First-principles data

r2SCAN+U and HSE06 run on NiCr₃(PO₄)₄ (space group Pm) (remark: signs depend on the cell's orientation) finished: piezoelectric stress constant (e11) = 0.02 C/m², piezoelectric stress constant (e12) = 0.05 C/m², piezoelectric stress constant (e13) = 0.01 C/m², piezoelectric stress constant (e15) = 0.05 C/m², piezoelectric stress constant (e24) = -0.17 C/m², piezoelectric stress constant (e26) = 0.20 C/m²
r²SCAN run on MgCdS2 (space group Cm) (remark: signs depend on the cell's orientation) finished: piezoelectric stress constant (e31) = -0.13 C/m², piezoelectric stress constant (e32) = 0.29 C/m², piezoelectric stress constant (e33) = -0.16 C/m², piezoelectric stress constant (e35) = 0.19 C/m²
r²SCAN run on Ca₂InGaO₅ (calcium indium gallium oxide) (space group Cmc2₁) (remark: signs depend on the cell's orientation) finished: piezoelectric stress constant (e15) = 0.44 C/m², piezoelectric stress constant (e24) = -0.06 C/m², piezoelectric stress constant (e31) = 0.26 C/m², piezoelectric stress constant (e32) = -0.08 C/m², piezoelectric stress constant (e33) = 0.67 C/m²
r2SCAN+U and HSE06 run on InGaCrF₆ (indium gallium chromium fluoride) (space group C2) (remark: signs depend on the cell's orientation) finished: piezoelectric stress constant (e34) = 0.09 C/m², piezoelectric stress constant (e36) = 0.10 C/m²
r2SCAN+U and HSE06 run on MgV₂O₂F₆ (space group P1) (remark: signs depend on the cell's orientation) finished: piezoelectric stress constant (e11) = -0.26 C/m², piezoelectric stress constant (e12) = -0.18 C/m², piezoelectric stress constant (e13) = -0.09 C/m², piezoelectric stress constant (e14) = -0.16 C/m², piezoelectric stress constant (e15) = 0.09 C/m², piezoelectric stress constant (e16) = -0.05 C/m²
r²SCAN run on SrCaAl₄O₈ (strontium calcium aluminum oxide) (space group Imm2) (remark: signs depend on the cell's orientation) finished: piezoelectric stress constant (e15) = -0.10 C/m², piezoelectric stress constant (e24) = -0.15 C/m², piezoelectric stress constant (e31) = -0.10 C/m², piezoelectric stress constant (e32) = 0.23 C/m², piezoelectric stress constant (e33) = -1.43 C/m²
r²SCAN run on CsGeB3O7 (space group Pna21) (remark: signs depend on the cell's orientation) finished: piezoelectric stress constant (e15) = -0.04 C/m², piezoelectric stress constant (e24) = -0.07 C/m², piezoelectric stress constant (e31) = -0.03 C/m², piezoelectric stress constant (e32) = -0.05 C/m², piezoelectric stress constant (e33) = 0.16 C/m²
r2SCAN+U and HSE06 run on Mn₆OF₁₁ (space group Cm) (remark: signs depend on the cell's orientation) finished: piezoelectric stress constant (e31) = 0.15 C/m², piezoelectric stress constant (e32) = -0.04 C/m², piezoelectric stress constant (e33) = 0.47 C/m², piezoelectric stress constant (e35) = 0.06 C/m²
r2SCAN+rVV10 and r2SCAN run on SnP₂S₆ (space group R3) (remark: signs depend on the cell's orientation) finished: piezoelectric stress constant (e11) = 0.01 C/m², piezoelectric stress constant (e14) = -0.07 C/m², piezoelectric stress constant (e15) = 0.01 C/m², piezoelectric stress constant (e22) = -0.09 C/m², piezoelectric stress constant (e31) = -0.01 C/m², piezoelectric stress constant (e33) = 0.02 C/m²
r²SCAN run on BaSrAg₂Te₂F₂ (space group P4mm) (remark: signs depend on the cell's orientation) finished: piezoelectric stress constant (e15) = -0.09 C/m², piezoelectric stress constant (e31) = -0.11 C/m², piezoelectric stress constant (e33) = 0.06 C/m²
r2SCAN+U and HSE06 run on CaMn₂(P₂O₇)₂ (space group P1) (remark: signs depend on the cell's orientation) finished: piezoelectric stress constant (e31) = 0.21 C/m², piezoelectric stress constant (e32) = -0.20 C/m², piezoelectric stress constant (e33) = -0.15 C/m², piezoelectric stress constant (e34) = -0.16 C/m², piezoelectric stress constant (e35) = 0.09 C/m², piezoelectric stress constant (e36) = 0.18 C/m²
r²SCAN run on Cu₂ZnSiTeSe₃ (space group Cm) (remark: signs depend on the cell's orientation) finished: piezoelectric stress constant (e31) = -0.05 C/m², piezoelectric stress constant (e32) = 0.04 C/m², piezoelectric stress constant (e33) = 0.03 C/m², piezoelectric stress constant (e35) = -0.01 C/m²